monoclinic rhodium platinum boride (Rh3PtB) (space group C2/m); r²SCAN; energy above hull 79 meV/atom; cohesive energy 5.78 eV/atom; states at Fermi level 0.90 per eV per atom; unenhanced Sommerfeld coefficient 10.65 mJ/(mol K²); density 13.16 g/cm³; formation energy with spin-orbit coupling -0.144 eV/atom
AuSn2 with Pt substituted for 2 of the 8 Au atoms; r²SCAN; volume change on forming from the elements 0.69 %; heat of formation -0.2547 eV/atom; energy above competing phases 0.0045 eV/atom
tetragonal Co-Pd-Zn compound CoPd2Zn (space group P4mm); PBEsol+DMFT; electronic heat capacity coefficient γ 71.28 mJ/(mol K²)
Ta3W (space group Cmcm); r²SCAN; energy above hull 19 meV/atom; cohesive energy 8.00 eV/atom; states at Fermi level 0.89 per eV per atom; unenhanced Sommerfeld coefficient 8.44 mJ/(mol K²); density 17.33 g/cm³; formation energy with spin-orbit coupling -0.042 eV/atom
hexagonal Sm3WO6(BO3) (space group P63); r²SCAN; isochoric heat capacity (50 K) 45 J/(mol K); isochoric heat capacity (100 K) 113 J/(mol K); isochoric heat capacity (200 K) 203 J/(mol K); isochoric heat capacity (298 K) 253 J/(mol K); isochoric heat capacity (600 K) 315 J/(mol K); isochoric heat capacity (1000 K) 335 J/(mol K)
tetragonal Os-Ga compound OsGa3 (space group P42/mnm); first-order quasi-harmonic phonons in HSE06 (with r²SCAN's k-mesh correction); mean linear thermal expansion at 300 K by HSE06 5.6 10⁻⁶/K; mean linear thermal expansion from 300 to 1000 K by HSE06 6.0 10⁻⁶/K; mean Grüneisen parameter at 300 K by HSE06 1.04; thermal pressure coefficient at 300 K by HSE06 2.27 MPa/K; Reuss bulk modulus at 300 K by HSE06 133.3 GPa; heat capacity at constant pressure at 300 K by HSE06 94.4 J/(mol K)
amorphous W0.68Ti0.17Al0.15 alloy; r²SCAN (remark: a learned potential made the glass; some cells are partly ordered); states at Fermi level 0.68 per eV per atom; bare Sommerfeld coefficient 1.9 ×10⁻⁴ k_B/K per atom
cubic Si3GeC4 (space group P-43m); PBEsol; mean linear thermal expansion coefficient at 300 K 2.599 10⁻⁶/K; mean Grüneisen parameter at 300 K 0.746; heat capacity at constant pressure at 300 K 115.04 J/(mol K); entropy at 298.15 K 79.728 J/(mol K)
monoclinic In4PAs3 (space group Pm); PET-OMAD-S (machine-learned potential); lowest optical phonon at the zone centre (negative if imaginary) 39.36 cm⁻¹; mean linear thermal expansion coefficient at 300 K 6.529 10⁻⁶/K; mean Grüneisen parameter at 300 K 0.767; heat capacity at constant pressure at 300 K 189.12 J/(mol K); entropy at 298.15 K 300.08 J/(mol K)
B20 RuGe, element: Ge; r²SCAN, harmonic, at constant volume; harmonic heat capacity at 298 K by r2SCAN 46.0 J/(mol K)
Ca2SnMoO6 (space group P21/c); r²SCAN; isochoric heat capacity (50 K) 23 J/(mol K); isochoric heat capacity (100 K) 79 J/(mol K); isochoric heat capacity (200 K) 159 J/(mol K); isochoric heat capacity (298 K) 197 J/(mol K); isochoric heat capacity (600 K) 234 J/(mol K); isochoric heat capacity (1000 K) 244 J/(mol K)
VGa2Al (space group I-4m2); r²SCAN; energy above hull 20 meV/atom; cohesive energy 3.76 eV/atom; states at Fermi level 0.15 per eV per atom; unenhanced Sommerfeld coefficient 1.44 mJ/(mol K²); density 6.30 g/cm³
tetragonal Rh-In compound RhIn2 (space group P4/mmm); r²SCAN; energy above hull 17 meV/atom; cohesive energy 3.84 eV/atom; states at Fermi level 0.46 per eV per atom; unenhanced Sommerfeld coefficient 3.21 mJ/(mol K²); density 8.72 g/cm³
orthorhombic strontium silver nitride (Sr5Ag2N) (space group Fmmm); r²SCAN+rVV10; energy above hull 74 meV/atom; cohesive energy 2.94 eV/atom; states at Fermi level 0.68 per eV per atom; unenhanced Sommerfeld coefficient 12.88 mJ/(mol K²); density 4.08 g/cm³
amorphous tungsten-silicon (60 at.% W and 40 at.% Si); r²SCAN (remark: a learned potential made the glass); vibrational entropy at 300 K 3.64 k_B per atom; zero-point energy 39.7 meV/atom
orthorhombic Ag-In-Sn compound Ag3InSn2 (space group Cmcm); r²SCAN; energy above hull 96 meV/atom; cohesive energy 2.86 eV/atom; states at Fermi level 0.26 per eV per atom; unenhanced Sommerfeld coefficient 3.66 mJ/(mol K²); density 8.32 g/cm³; formation energy with spin-orbit coupling 0.061 eV/atom
monoclinic barium iridium germanide (BaIr2Ge2) (space group P21/c); r²SCAN; energy above hull 0.0 meV/atom; cohesive energy 5.51 eV/atom; states at Fermi level 0.34 per eV per atom; unenhanced Sommerfeld coefficient 4.00 mJ/(mol K²); density 10.09 g/cm³; formation energy with spin-orbit coupling -0.682 eV/atom
rhombohedral tin mercury sulfide (SnHgS2) (space group R3m); PET-OMAD-S (machine-learned potential); entropy at 298.15 K 174.16 J/(mol K)
orthorhombic scandium tantalum boride (Sc5Ta2B12) (space group Immm); r²SCAN, harmonic, at constant volume; harmonic heat capacity at 298 K by r2SCAN 312 J/(mol K)
amorphous Co0.25Cu0.188Nb0.188Ti0.188Zr0.188 alloy; r²SCAN (remark: a learned potential made the glass); vibrational entropy at 300 K 4.15 k_B per atom; zero-point energy 30.0 meV/atom
Hf2TiTaAl3 (space group P6mm); r²SCAN, harmonic, at constant volume; harmonic heat capacity at 298 K by r2SCAN 158.2 J/(mol K)
tetragonal V-W-Ru compound V2WRu (space group P4/mmm); r²SCAN; energy above hull 22 meV/atom; cohesive energy 6.16 eV/atom; states at Fermi level 0.47 per eV per atom; unenhanced Sommerfeld coefficient 4.44 mJ/(mol K²); density 11.56 g/cm³; formation energy with spin-orbit coupling -0.253 eV/atom
orthorhombic Ta-Nb-Fe compound Ta2Nb5Fe (space group Pbam); r²SCAN; energy above hull 54 meV/atom; cohesive energy 6.56 eV/atom; states at Fermi level 0.96 per eV per atom; unenhanced Sommerfeld coefficient 18.08 mJ/(mol K²); density 10.67 g/cm³; formation energy with spin-orbit coupling 0.025 eV/atom
orthorhombic Co-Ag-Cu compound Co2Ag3Cu3 (space group Amm2), under +4.5% shear between [010] and [001]; PBEsol+DMFT; electronic heat capacity coefficient γ 107.92 mJ/(mol K²)